Computed values

double perovskite Sr₂GdRuO₆ by DFT-r2SCAN → conventional cell volume 279.0 Å³, number of atoms in the cell 20
wurtzite ZnSe (P63mc) by r²SCANh → conventional cell volume 91.04 Å³, number of atoms in the cell 4, volume per atom 22.76 Å³
K2 Se6 Sn2 Zn1 (P4/ncc, no. 130) by SCAN → conventional cell volume (Z = 4) 1334 Å³
Ca2 La1 O6 Ta1 (R3̄, no. 148) by DFT-HSE06 → conventional cell volume (hexagonal axes, 30 atoms) 433.4 Å³, volume per atom 14.45 Å³